{"formula": "orthorhombic MnAcCsSe3", "sg": "Cmcm, #63", "xc": "r2SCAN+rVV10 shifted to the HSE06 gap", "direct absorption onset at α = 1 μm⁻¹ [eV]": 3.29, "calculated E_onset − Eg [eV]": 0.22, "direct absorption onset at α = 10 μm⁻¹ [eV]": 3.65, "α_dir(589 nm) [per μm]": 0.00, "photovoltaic efficiency limit of a 0.5 μm film from direct optical transitions [%]": 2.2}